{"compound": "SrP₂", "space_group": "P2₁/c, #14", "method": "r²SCAN", "unit cell volume (Z = 6) [Å³]": 441.4, "volume per atom [Å³]": 24.52}
{"compound": "La5TiIn2N2", "space_group": "I4/mmm", "method": "r2SCAN+SOC", "unit cell volume [Å³]": 497.3, "number of formula units Z": 2}
{"compound": "Ca₂Y₂O₄IBr", "space_group": "P4mm, #99", "method": "GGA-PBEsol", "volume of the unit cell [Å³]": 398.8, "number of atoms in the cell": 20}
{"compound": "Ba₂CoB₂O₆", "space_group": "R3̄m, #166", "method": "SOGGA", "cell volume (hexagonal axes) [Å³]": 394.0, "number of atoms in the cell": 33}
{"compound": "CsCuZn₂Se₃", "space_group": "P4₂/mmc, #131", "method": "r2SCAN+rVV10", "cell volume [Å³]": 340.1, "number of formula units Z": 2}
{"compound": "Sr₃₂NbV₇N₃₂", "space_group": "P1, #1", "method": "r²SCAN", "unit cell volume [Å³]": 1351, "number of formula units Z": 1}
{"compound": "ZrPdSn", "space_group": "F-43m", "method": "GGA-PBE", "conventional cell volume [Å³]": 261.0, "number of atoms in the cell": 12, "volume per atom [Å³]": 21.75}
{"compound": "TlInZnSiTe₄", "space_group": "I222, #23", "method": "GGA-PBEsol", "unit-cell volume (Z = 2) [Å³]": 457.3}
{"compound": "CaCl2-type RuO2", "space_group": "Pnnm", "method": "HSE06", "conventional cell volume (Z = 2) [Å³]": 61.23, "volume per atom [Å³]": 10.21}
{"compound": "BaNi₂Sb₂O₈", "space_group": "R3, #146", "method": "CHGNet 0.3.0 (machine-learned potential)", "cell volume V (hexagonal axes, 39 atoms) [Å³]": 587.0}
{"compound": "CaYCr₂O₈", "space_group": "F222, #22", "method": "r2SCAN+U", "volume of the conventional unit cell (Z = 4) [Å³]": 637.9}
{"compound": "Y2CS", "space_group": "R3m", "method": "GGA-PBEsol", "unit cell volume (hexagonal axes) [Å³]": 222.1, "number of formula units Z": 3, "volume per atom [Å³]": 18.51}
{"compound": "B₃AlP₄", "space_group": "Amm2, #38", "method": "r²SCAN", "volume of the conventional unit cell [Å³]": 221.7, "number of formula units Z": 2}
{"compound": "NiAl", "space_group": "R3̄m, #166", "method": "GGA-PBE", "cell volume (hexagonal axes) [Å³]": 75.63, "number of atoms in the cell": 6, "volume per atom [Å³]": 12.61}
{"compound": "VNbCO", "space_group": "R3m, #160", "method": "PET-OMAD-S (machine-learned potential)", "cell volume V (hexagonal axes, Z = 3) [Å³]": 120.7}
{"compound": "LiBC", "space_group": "P6₃/mmc, #194", "method": "MS2", "conventional cell volume [Å³]": 45.68, "number of formula units Z": 2, "volume per atom [Å³]": 7.613}